At the r2SCAN shifted to the HSE06 gap level, Cu2GdHoO2Se2 (space group P4mm) (remark: 4f levels left out) shows a computed onset above band gap of 0.05 eV, an onset of direct absorption at 10 per μm of 3.09 eV, a direct absorption at 589 nm of 0.00 per μm and an efficiency of an ideal solar cell 0.5 μm thick by direct absorption of 12.8 %.
According to r²SCAN, NiSn3Y2 (space group Cm) has an elastic constant (C11) of 130 GPa, an elastic constant (C12) of 63.3 GPa, an elastic constant (C13) of 37.8 GPa, an elastic constant (C22) of 128 GPa, an elastic constant (C23) of 61.2 GPa and an elastic constant (C33) of 124 GPa.
At the r²SCAN level, ZrAu (space group P4/nmm) shows a shear modulus of 60 GPa and a Young's modulus of 158 GPa.
According to mBJ, K2NiF4-type Ba2O4Sn (+3% [110]/[001] shear strain) has a computed band gap of 4.10 eV.
According to r²SCAN, GaNiPr (space group Pnma) has a permittivity at 633 nm (ε1) of 4.7 and a permittivity at 633 nm (ε2) of 21.
At the r²SCAN level, the (021) surface of LiMg2Ag2 (space group Cmcm) shows a surface energy of 0.91 J/m2.
At the r2SCAN+U+rVV10 level, BiFe2I8 (space group Cm) shows a formation energy of -0.34 eV/atom.
According to r²SCAN, an AgC3N3Rb2S3(110) slab (space group P21/c) (outermost layer a half-occupied layer of Ag, subsurface Ag) has a surface energy of 0.18 J/m2.
At the GGA-PBEsol level, L12 Ni3Ge (space group Pm-3m) (-3% biaxial strain in the (111) plane) shows a lowest optical phonon at the zone centre (negative if imaginary) of 165.0 cm⁻¹.
According to r2SCAN+rVV10, P3121 GeO2(10-11) on Fm-3m CdO(100) has a shortest distance across of 1.77 Å and an interface dipole of 1.35 eV.
According to Boltzmann equation in r2SCAN+U, MgGaTi(PO4)3 (space group R3c) has a share of the lattice thermal conductivity that is tunnelling between modes at 300 K by the Boltzmann equation in r2SCAN+U of 21.90 %, a ratio of the best direction's lattice thermal conductivity to the worst's at 300 K by the Boltzmann equation in r2SCAN+U of 1.06, a lattice thermal conductivity in its worst direction at 300 K by the Boltzmann equation in r2SCAN+U of 3.23 W/(m K), a mean width of the phonons, as a share of their frequency, at 300 K by the Boltzmann equation in r2SCAN+U of 2.51 % and a mean lattice thermal conductivity in r2SCAN+U at 300 K of 3.35 W/(m K).
According to r2SCAN + spin-orbit coupling, CoGa2Pt9 (space group P4/mmm) has a spin magnetisation of 0.24 T.